DFT results

## Ga1 Hf1 Mg1 Zn1 (space group Pmmm, orthorhombic)
r²SCAN results
longest distance from Zn to its first shell of neighbours: 2.985 Å